Rh$_8$Bi$_8$O$_{27}$ (space group R3m) / DFT-r2SCAN / d$_{NN}$(Rh–O) 1.96 Å / d$_{NN}$(Bi–O) 2.09 Å
Cs2CaZn2Se3S (space group Cm) / DFT-HSE06 (remark: without LO-TO splitting) / highest-frequency Γ mode without LO–TO splitting 252 cm-1
Zn$_8$AgCu$_4$ (space group I4/mmm) / DFT-r2SCAN / optical absorption per unit volume of a small spherical particle in water between 400 and 700 nm 9.8 μm²/μm³ / optical absorption per unit volume of a small spherical particle in water between 700 and 1350 nm 2.6 μm²/μm³
TmCuS2 (space group Pnma) / DFT-r2SCAN / m*$_{DOS}$ (electrons) 1.8 m_e / effective density of states in the conduction band at 300 K 6.2e+19 cm^-3 / energy separation between the two lowest conduction bands 0.00 eV / effective mass of holes 1.2 m_e / hole density-of-states effective mass 1.1 m_e / valence-band effective DOS at 300 K 3e+19 cm^-3